Q: What does GGA-PBEsol give for antifluorite Mg2Sn (Fm-3m)?
A: The formation energy is -0.22 eV atom⁻¹.
Measurements on Mg2Sn (Fm-3m) find a formation enthalpy of -78.4 kJ/mol.

Task: estimate the r²SCAN result for trigonal Nd2O3 (neodymium(III) oxide) (P-3m1, no. 164).
Answer: formation energy -3.61 eV atom⁻¹
When it is measured, the formation enthalpy is -442 kcal/mol (298 K).

Task: estimate the r²SCAN result for orthorhombic SbSn3Zr5 (Cmcm, no. 63).
Answer: formation energy -0.70 eV atom⁻¹

Q: What does GGA-PBE give for trigonal Ba2C2Ir (P-3m1, no. 164)?
A: The formation energy is -0.19 eV atom⁻¹.